Calculated properties

Q: What does r²SCAN give for Mg2GeS4 (Pnma, orthorhombic) (for T = 300 K)?
A: The lattice thermal conductivity is 4.2 W/(m K), the isotopically pure lattice thermal conductivity is 4.2 W/(m K), the lattice thermal conductivity in 100 nm grains is 2.8 W/(m K), the lattice thermal diffusivity is 2.3 mm²/s, the isochoric heat capacity is 1.78 MJ/(m³ K) and the heat capacity weighted anharmonic linewidth percent of frequency is 1.7.

Task: estimate the r²SCAN result for Sc2GeO5 (C2/c, monoclinic) (for T = 300 K).
Answer: lattice thermal conductivity 9.6 W/(m K), isotopically pure lattice thermal conductivity 9.7 W/(m K), lattice thermal conductivity in 100 nm grains 5.2 W/(m K), lattice thermal diffusivity 4.0 mm²/s, isochoric heat capacity 2.39 MJ/(m³ K) and heat capacity weighted anharmonic linewidth percent of frequency 1.2

Q: What does r2SCAN+rVV10 give for cadmium diarsenide (I4122, tetragonal) (for T = 300 K)?
A: The lattice thermal conductivity (a) is 2.7 W/(m K), the lattice thermal conductivity (b) is 2.7 W/(m K) and the lattice thermal conductivity (c) is 5.5 W/(m K).

Task: estimate the r²SCAN result for Ba2Pd(AsO4)2 (C2/m, monoclinic) (for T = 600 K).
Answer: lattice thermal conductivity 1.4 W/(m K), isotopically pure lattice thermal conductivity 1.4 W/(m K), lattice thermal conductivity in 100 nm grains 1.2 W/(m K), lattice thermal diffusivity 0.66 mm²/s, isochoric heat capacity 2.17 MJ/(m³ K) and heat capacity weighted anharmonic linewidth percent of frequency 6.4

Task: estimate the r2SCAN+U result for MgFeSiO4 (Pnma) (at 300 K).
Answer: lattice thermal conductivity (a) 4.5 W/(m K), lattice thermal conductivity (b) 7.3 W/(m K) and lattice thermal conductivity (c) 7.9 W/(m K)

Task: estimate the r²SCAN result for Ba3Al(BO3)3 (R-3, rhombohedral) (for T = 600 K).
Answer: lattice thermal conductivity (a) 1.6 W/(m K), lattice thermal conductivity (b) 1.6 W/(m K) and lattice thermal conductivity (c) 2.2 W/(m K)

Task: estimate the r2SCAN+rVV10 result for SrCaP2 (P-62m, hexagonal) (for T = 300 K).
Answer: lattice thermal conductivity (a) 5.5 W/(m K), lattice thermal conductivity (b) 5.5 W/(m K) and lattice thermal conductivity (c) 6.0 W/(m K)

Q: What does r²SCAN give for Ag5BS4 (Pmmn, orthorhombic) (for T = 300 K)?
A: The lattice thermal conductivity (a) is 0.86 W/(m K), the lattice thermal conductivity (b) is 0.60 W/(m K) and the lattice thermal conductivity (c) is 0.59 W/(m K).

Q: What does r²SCAN give for Pr2Mn2O3Se2 (I4/mmm, tetragonal) (for T = 300 K)?
A: The lattice thermal conductivity (a) is 2.9 W/(m K), the lattice thermal conductivity (b) is 2.9 W/(m K) and the lattice thermal conductivity (c) is 0.63 W/(m K).

Task: estimate the r2SCAN+rVV10 result for CuZn(OH)3Cl (P21/m, monoclinic) (for T = 300 K).
Answer: lattice thermal conductivity (b) 5.2 W/(m K)

Task: estimate the r2SCAN+U result for Mg6MnVO8 (P4/mmm) (at 600 K).
Answer: lattice thermal conductivity (a) 13 W/(m K), lattice thermal conductivity (b) 13 W/(m K) and lattice thermal conductivity (c) 11 W/(m K)

Task: estimate the r²SCAN result for LaAcO2Te (I4mm, tetragonal) (for T = 600 K).
Answer: lattice thermal conductivity (a) 3.8 W/(m K), lattice thermal conductivity (b) 3.8 W/(m K) and lattice thermal conductivity (c) 1.5 W/(m K)

Task: estimate the r2SCAN+rVV10 result for Rb2YBiSe4 (P2/m, monoclinic) (for T = 600 K).
Answer: lattice thermal conductivity 1.0 W/(m K), isotopically pure lattice thermal conductivity 1.0 W/(m K), lattice thermal conductivity in 100 nm grains 0.87 W/(m K), lattice thermal diffusivity 0.77 mm²/s, isochoric heat capacity 1.33 MJ/(m³ K) and heat capacity weighted anharmonic linewidth percent of frequency 5.3

Task: estimate the r2SCAN+rVV10 result for Sc2SnTe4 (C2/m, monoclinic) (for T = 300 K).
Answer: lattice thermal conductivity (a) 1.1 W/(m K), lattice thermal conductivity (b) 1.8 W/(m K) and lattice thermal conductivity (c) 1.3 W/(m K)

Task: estimate the r²SCAN result for Li2CdGeO4 (Pmn21, orthorhombic) (for T = 300 K).
Answer: lattice thermal conductivity (a) 10 W/(m K), lattice thermal conductivity (b) 4.3 W/(m K) and lattice thermal conductivity (c) 6.5 W/(m K)

Q: What does r2SCAN+U give for Li2BaMnV2O8 (P-3, trigonal) (for T = 600 K)?
A: The lattice thermal conductivity (a) is 1.9 W/(m K), the lattice thermal conductivity (b) is 1.9 W/(m K) and the lattice thermal conductivity (c) is 1.6 W/(m K).

Task: estimate the r2SCAN+rVV10 result for MgZn3Te4 (I-42m) (at 300 K).
Answer: lattice thermal conductivity (a) 13 W/(m K), lattice thermal conductivity (b) 13 W/(m K) and lattice thermal conductivity (c) 13 W/(m K)

Q: What does r2SCAN+U give for Zn2NiSeO6 (C2/c, monoclinic) (for T = 600 K)?
A: The lattice thermal conductivity (a) is 4.3 W/(m K), the lattice thermal conductivity (b) is 5.7 W/(m K) and the lattice thermal conductivity (c) is 6.2 W/(m K).

Task: estimate the r2SCAN+U result for MgNi2AsO6 (P1) (at 600 K).
Answer: lattice thermal conductivity (a) 7.2 W/(m K), lattice thermal conductivity (b) 7.2 W/(m K) and lattice thermal conductivity (c) 6.7 W/(m K)

Q: What does r2SCAN+U give for MgCr2O4 (Fd-3m) (at 300 K)?
A: The lattice thermal conductivity is 59 W/(m K), the isotopically pure lattice thermal conductivity is 60 W/(m K), the lattice thermal conductivity in 100 nm grains is 21 W/(m K), the lattice thermal diffusivity is 21 mm²/s, the isochoric heat capacity is 2.83 MJ/(m³ K) and the heat capacity weighted anharmonic linewidth percent of frequency is 0.43.

Q: What does r2SCAN+U give for Li2CrF6 (P21/c, monoclinic) (for T = 300 K)?
A: The lattice thermal conductivity is 2.7 W/(m K), the isotopically pure lattice thermal conductivity is 2.7 W/(m K), the lattice thermal conductivity in 100 nm grains is 2.5 W/(m K), the lattice thermal diffusivity is 0.84 mm²/s, the isochoric heat capacity is 3.25 MJ/(m³ K) and the heat capacity weighted anharmonic linewidth percent of frequency is 6.2.

Task: estimate the r²SCAN result for IrGeP (Pmn21, orthorhombic) (for T = 300 K).
Answer: lattice thermal conductivity 27 W/(m K), isotopically pure lattice thermal conductivity 29 W/(m K), lattice thermal conductivity in 100 nm grains 14 W/(m K), lattice thermal diffusivity 12 mm²/s, isochoric heat capacity 2.30 MJ/(m³ K) and heat capacity weighted anharmonic linewidth percent of frequency 0.51

Task: estimate the r²SCAN result for Rb2ScSi4O10F (I4/m, tetragonal) (for T = 600 K).
Answer: lattice thermal conductivity 1.4 W/(m K), isotopically pure lattice thermal conductivity 1.4 W/(m K), lattice thermal conductivity in 100 nm grains 1.3 W/(m K), lattice thermal diffusivity 0.56 mm²/s, isochoric heat capacity 2.45 MJ/(m³ K) and heat capacity weighted anharmonic linewidth percent of frequency 7.9

Q: What does r²SCAN give for zinc carbodiimide (I-42d, tetragonal) (for T = 600 K)?
A: The lattice thermal conductivity (a) is 2.5 W/(m K), the lattice thermal conductivity (b) is 2.5 W/(m K) and the lattice thermal conductivity (c) is 3.5 W/(m K).

Q: What does r²SCAN give for skutterudite Sn3Ir2Se3 (for T = 600 K)?
A: The lattice thermal conductivity (a) is 3.6 W/(m K), the lattice thermal conductivity (b) is 3.6 W/(m K) and the lattice thermal conductivity (c) is 3.9 W/(m K).

Q: What does r2SCAN+rVV10 give for digallium trisulfide (Cm, monoclinic) (for T = 300 K)?
A: The lattice thermal conductivity (a) is 3.9 W/(m K), the lattice thermal conductivity (b) is 17 W/(m K) and the lattice thermal conductivity (c) is 4.9 W/(m K).

Task: estimate the r²SCAN result for trihafnium tetranitride (C2/m, monoclinic) (for T = 300 K).
Answer: lattice thermal conductivity (a) 10 W/(m K), lattice thermal conductivity (b) 18 W/(m K) and lattice thermal conductivity (c) 11 W/(m K)

Q: What does r²SCAN give for olivine-type CaYGaO4 (for T = 300 K)?
A: The lattice thermal conductivity (a) is 7.8 W/(m K), the lattice thermal conductivity (b) is 11 W/(m K) and the lattice thermal conductivity (c) is 10 W/(m K).

Q: What does r²SCAN give for In2TeO6 (P321) (at 300 K)?
A: The lattice thermal conductivity (a) is 8.2 W/(m K), the lattice thermal conductivity (b) is 8.2 W/(m K) and the lattice thermal conductivity (c) is 8.5 W/(m K).

Task: estimate the r²SCAN result for TlSc3(BO3)4 (R32, rhombohedral) (for T = 300 K).
Answer: lattice thermal conductivity (a) 3.0 W/(m K), lattice thermal conductivity (b) 3.0 W/(m K) and lattice thermal conductivity (c) 3.6 W/(m K)

Q: What does r²SCAN give for lead tetraborate (Pmn21, orthorhombic) (for T = 600 K)?
A: The lattice thermal conductivity (a) is 4.1 W/(m K), the lattice thermal conductivity (b) is 5.6 W/(m K) and the lattice thermal conductivity (c) is 5.4 W/(m K).

Q: What does r2SCAN+rVV10 give for Mn2VSe6 (C2/m) (at 300 K) (remark: metallic, and in good metals electrons carry most of the heat; the lattice part leaves out scattering by electrons, so may be too high)?
A: The lattice thermal conductivity is 5.4 W/(m K), the isotopically pure lattice thermal conductivity is 5.4 W/(m K), the lattice thermal conductivity in 100 nm grains is 3.6 W/(m K), the lattice thermal diffusivity is 2.9 mm²/s, the isochoric heat capacity is 1.83 MJ/(m³ K) and the heat capacity weighted anharmonic linewidth percent of frequency is 1.8.